First-principles data

HSE06+D3 gives hexagonal InMg2RbCl6 in P63/mmc, #194 a net moment of 0.00 μB/formula unit. HSE06 predicts that CuAlTeSe in I212121 has a total magnetic moment of 0.00 μB per formula unit. r²SCAN+U gives monoclinic NiMgSi2O6 in P21/c, #14 a net moment per formula unit of 0.00 μB. PBE+U predicts that monoclinic Mn2Ti7Ag2O19 in C2/m, #12 (remark: another spin order may be lower) has a net magnetic moment of 6.0 μB per formula unit. r2SCAN gives CaIr3Ge2 in Imma a total magnetic moment of 0.00 μB per formula unit. r2SCAN predicts that Ba4Sr2Bi2O11 in P1 has a magnetic moment of 0.00 μB per formula unit. vdW-DF gives FePtNi6 in Cmcm (remark: another spin order may be lower) a magnetic moment of 6.78 μB/formula unit. r2SCAN predicts that CaMgMo2N4 in P-3m1 has a total magnetic moment of 0.00 μB per formula unit.